Computed values

Compound & Symmetry & Method & Result \\
\hline
YNbGe (yttrium niobium germanide) & P4/nmm, tetragonal & r2SCAN meta-GGA & resistivity–mean free path product along the worst axis 48.0 ×10⁻¹⁶ Ω m²; transport spin polarization 24 % \\
DyPdGe (dysprosium palladium germanide) & Imm2, orthorhombic & r2SCAN meta-GGA & resistivity–mean free path product along the worst axis 53.7 ×10⁻¹⁶ Ω m² \\
CuAg4Au4 & I4/mmm & r2SCAN meta-GGA & resistivity–mean free path product along the worst axis 10.6 ×10⁻¹⁶ Ω m² \\
SrCaLa₂Te₄ (strontium calcium lanthanum telluride) & P2/m, monoclinic & r²SCAN+rVV10 & resistivity–mean free path product along the worst axis 31.5 ×10⁻¹⁶ Ω m² \\
Nb3Pd2 & I4/mmm & r2SCAN meta-GGA & resistivity–mean free path product along the worst axis 12.6 ×10⁻¹⁶ Ω m² \\
TaAu₃ intermetallic & Pmmn, orthorhombic & r2SCAN meta-GGA & resistivity–mean free path product along the worst axis 32.5 ×10⁻¹⁶ Ω m² \\
PSb₂Sn₄ & R3̄m, rhombohedral & r²SCAN+rVV10 & resistivity–mean free path product along the worst axis 32.3 ×10⁻¹⁶ Ω m² \\
Ta₃PtN (tantalum platinum nitride) & Cmcm, orthorhombic & r2SCAN meta-GGA & resistivity–mean free path product along the worst axis 19.4 ×10⁻¹⁶ Ω m² \\
AgAu₁₂Zn₃ intermetallic & P4/mmm, tetragonal & r2SCAN meta-GGA & resistivity–mean free path product along the worst axis 11.1 ×10⁻¹⁶ Ω m² \\
YSc₂Zn₆ intermetallic & P6/mmm, hexagonal & r2SCAN meta-GGA & resistivity–mean free path product along the worst axis 16.0 ×10⁻¹⁶ Ω m² \\
La₂PdGa₁₀ intermetallic & I4/mmm, tetragonal & r2SCAN meta-GGA & resistivity–mean free path product along the worst axis 48.9 ×10⁻¹⁶ Ω m² \\
ScMg₄Pd₅ intermetallic & P4/mmm, tetragonal & r2SCAN meta-GGA & resistivity–mean free path product along the worst axis 12.3 ×10⁻¹⁶ Ω m² \\
Pd₃PtAg intermetallic & C2/m, monoclinic & r2SCAN meta-GGA & resistivity–mean free path product along the worst axis 17.3 ×10⁻¹⁶ Ω m²; transport spin polarization 28 % \\
Rh₅Ir₄Pt intermetallic & P4/mmm, tetragonal & r2SCAN meta-GGA & resistivity–mean free path product along the worst axis 6.81 ×10⁻¹⁶ Ω m² \\
Nd₅Fe₂B₆ (neodymium iron boride) & R3̄m, rhombohedral & r2SCAN meta-GGA & resistivity–mean free path product along the worst axis 51.3 ×10⁻¹⁶ Ω m² \\
LaNiCuAs2 & I-4m2 & r2SCAN meta-GGA & resistivity–mean free path product along the worst axis 16.1 ×10⁻¹⁶ Ω m² \\
BaCu₆Sn₂ intermetallic & P4/mmm, tetragonal & r2SCAN meta-GGA & resistivity–mean free path product along the worst axis 18.1 ×10⁻¹⁶ Ω m² \\
Ti3Au2In3 & P-62m & r2SCAN meta-GGA & resistivity–mean free path product along the worst axis 22.9 ×10⁻¹⁶ Ω m²; transport spin polarization -24 % \\
Sc5IrGa2 & I4/mcm & r2SCAN meta-GGA & resistivity–mean free path product along the worst axis 43.3 ×10⁻¹⁶ Ω m² \\
Sc₂CrRe₃ intermetallic & R3̄m, rhombohedral & r2SCAN meta-GGA & resistivity–mean free path product along the worst axis 56.4 ×10⁻¹⁶ Ω m² \\
LaPd8Bi2 & Immm & r2SCAN meta-GGA & resistivity–mean free path product along the worst axis 37.4 ×10⁻¹⁶ Ω m² \\
HfNb & Imma & r2SCAN meta-GGA & resistivity–mean free path product along the worst axis 11.5 ×10⁻¹⁶ Ω m² \\
Ba₃Rh₄Sn₁₆ intermetallic & I4/mmm, tetragonal & r2SCAN meta-GGA & resistivity–mean free path product along the worst axis 29.2 ×10⁻¹⁶ Ω m² \\
WTe2I & Pmmn & r²SCAN+rVV10 & resistivity–mean free path product along the worst axis 278 ×10⁻¹⁶ Ω m² \\
Ti₂WPt intermetallic & P4/mmm, tetragonal & r2SCAN meta-GGA & resistivity–mean free path product along the worst axis 23.2 ×10⁻¹⁶ Ω m² \\
Sc₂RhIr intermetallic & P4/mmm, tetragonal & r2SCAN meta-GGA & resistivity–mean free path product along the worst axis 20.8 ×10⁻¹⁶ Ω m² \\
ZrTiBi intermetallic & I4/mmm, tetragonal & r2SCAN meta-GGA & resistivity–mean free path product along the worst axis 59.8 ×10⁻¹⁶ Ω m² \\
IrPt₄ intermetallic & R3̄m, rhombohedral & r2SCAN meta-GGA & resistivity–mean free path product along the worst axis 6.78 ×10⁻¹⁶ Ω m² \\
BPPd₆ & P3̄1c, trigonal & r2SCAN meta-GGA & resistivity–mean free path product along the worst axis 25.3 ×10⁻¹⁶ Ω m² \\
YTe (yttrium telluride) & P6₃/mmc, hexagonal & r²SCAN+rVV10 & resistivity–mean free path product along the worst axis 43.9 ×10⁻¹⁶ Ω m² \\
Zr5Ru6Sn & Immm & r2SCAN meta-GGA & resistivity–mean free path product along the worst axis 66.2 ×10⁻¹⁶ Ω m² \\
Fe₃RhPd₄ intermetallic & Pmma, orthorhombic & r2SCAN meta-GGA & resistivity–mean free path product along the worst axis 15.4 ×10⁻¹⁶ Ω m²; transport spin polarization 64 % \\